Task: estimate the r²SCAN+rVV10 shifted to the HSE06 gap result for orthorhombic Ba4As2O [Cmce].
Answer: RI at 589 nm (along a) 3.28, refractive index for 589 nm light polarised parallel to the b-axis 3.30 and n (E ∥ c, λ = 589 nm) 3.29

Task: estimate the DFT (r2SCAN) result for monoclinic LaSiP3 [P21/c].
Answer: electron effective mass m* along a direction tilted 41° from the reciprocal axis a* 0.28 m₀, effective mass of electrons at an angle of 41° to the crystallographic c axis 0.91 m₀ and m_e*[010] 0.91 m₀

Q: What does DFT (r2SCAN) give for CaAuF6 [P-1]?
A: The Bader partial charge averaged over Ca sites is 1.73 e, the Bader partial charge averaged over Au sites is 1.91 e and the Bader partial charge averaged over F sites is -0.61 e.

Task: estimate the r²SCAN+rVV10 result for niobium (110)/Sr-terminated strontium zirconate (101) (remark: this method failed a lab check: a work of adhesion's change between two substrates).
Answer: ideal work of separation (W_sep) 1.27 J/m², W_ad (capped at 2γ_metal) 1.27 J/m² and contact angle θ 119 degrees

Task: estimate the optB86b-vdW result for monoclinic Na2CdSnS4 [C2].
Answer: formation enthalpy -0.82 eV/atom

Task: estimate the r²SCAN with HSE06 band edges result for Al on Mg's site in MgCdSi2As4 [I-4] (in the growth that favours it most).
Answer: formation energy in the +1 charge state with the Fermi level at the valence band maximum -0.35 eV, formation energy in the 0 charge state with the Fermi level at the valence band maximum 1.50 eV and formation energy in the -1 charge state with the Fermi level at the valence band maximum 3.69 eV

Q: What does r²SCAN with HSE06 band edges give for a N substitutional on C (N_C) in hexagonal ScAl3C3 [P63/mmc] (2d site at (1/3, 2/3, 0.75), at the chemical potential limit minimizing the defect formation energy) (remark: further charges may be stable)?
A: The defect formation enthalpy with the Fermi energy at midgap is 0.06 eV.

Q: What does hybrid DFT (HSE06) give for the H-Li pair (H_i–Li_Be) in wurtzite BeO?
A: The total magnetization for charge state q = +1 is 1 μB, the total magnetization for charge state q = 0 is 0 μB and the total magnetization for charge state q = -2 is 0 μB.